disilicon dinitride oxide (Si2N2O) (space group Cmc2_1) | SevenNet-0 (machine-learned potential) | unit cell volume: 243.6 Å³ | number of formula units Z: 4 | volume per atom: 12.18 Å³
K2AuBr3Cl (space group Amm2) | N12 | unit cell volume: 473.3 Å³ | number of formula units Z: 2
Ta3W2Pt5 (space group P4/mmm) | EAM (force field) (remark: doubtful: it relaxed to a cell whose proportions differ from the given one's by over 8%) | unit cell volume: 165.8 Å³ | number of atoms in the cell: 10
Mn3PtS8 (space group R-3m) | r2SCAN+rVV10 | unit cell volume (hexagonal axes): 683.5 Å³ | number of atoms in the cell: 36